Pd6BBi2 in Fm-3m, (111) surface, 9.6 Å film by vdW-DF (remark: doubtful) -> density of states within about 0.2 eV of the Fermi level 0.491 states/eV per atom